Computed values

monoclinic CaEuI$_{4}$ (space group P2/m) | r2SCAN+rVV10 | net magnetization: 0.32 T